Calculated properties

At the r²SCAN level, PdPt9Ga2 [P4/mmm] shows a volume-normalized absorption cross section of a small nanosphere in water (400–700 nm) of 14 μm²/μm³ and a volume-normalized absorption cross section of a small nanosphere in water (700–1350 nm) of 3.7 μm²/μm³. According to r²SCAN, TiNb4Tc5 [P4/mmm] has a volume-normalized absorption cross section of a small nanosphere in water (400–700 nm) of 7.6 μm²/μm³ and a volume-normalized absorption cross section of a small nanosphere in water (700–1350 nm) of 2.9 μm²/μm³. At the r²SCAN level, ThPd2Si2 [I4/mmm] shows a volume-normalized absorption cross section of a small nanosphere in water (400–700 nm) of 20 μm²/μm³ and a volume-normalized absorption cross section of a small nanosphere in water (700–1350 nm) of 7.1 μm²/μm³. At the r²SCAN level, CaMg5 [F-43m] shows a volume-normalized absorption cross section of a small nanosphere in water (400–700 nm) of 10 μm²/μm³ and a volume-normalized absorption cross section of a small nanosphere in water (700–1350 nm) of 1.8 μm²/μm³.